First-principles data

Calculations on a N-on-S substitution (N_S) in Cd₅TeS₄ (I-4m2) (4f position, fractional coordinates 0, 0.5, 0.64) with r2SCAN+rVV10 with HSE06 band edges yield a transition level above valence band (0/-1) of 0.09 eV and a transition level below conduction band (0/-1) of 1.29 eV. Calculations on a Tb-on-Cd substitution (Tb_Cd) in CdGa₄Sb₄Se (R3m) with r2SCAN+rVV10 with HSE06 band edges (remark: 4f levels left out) yield a transition level above valence band (+1/0) of 0.79 eV and a transition level below conduction band (+1/0) of 0.01 eV.